Calculated properties

Compound & Symmetry & Functional & Debye temperature from elastic constants [K] \\
\hline
Ga$_{2}$BN$_{2}$P & Imm2 & DFT-r2SCAN & 710.0 \\